Calculated properties

DFT-r2SCAN run on LaMnSbO [P4/nmm, no. 129] finished: magnetization = 0.00 T
DFT-r2SCAN run on K₂UTcO₆ [Fm3̄m, no. 225] finished: magnetization = 0.00 T, energy by which FM order is favored over the best competing order = -47.4 meV per magnetic atom
DFT-r2SCAN run on Li4NiFe3O8 [C2/m] (remark: the magnetic order is undecided) finished: magnetization = 0.49 T, energy by which FM order is favored over the best competing order = -15 meV per magnetic atom
DFT-r2SCAN run on Eu2AlSiO6 [Fm-3m] (remark: the magnetic order is undecided) finished: magnetization = 1.50 T, absolute DOS spin polarization at EF = 100 %, energy by which FM order is favored over the best competing order = 2.1 meV per magnetic atom